With r²SCAN, we obtain for HfCoNiPt in Pmmm, orthorhombic a field gradient's asymmetry (Hf) of 0.09, a field gradient Vzz (Co) of -3.39 ×10²¹ V/m² and a field gradient's asymmetry (Co) of 0.51.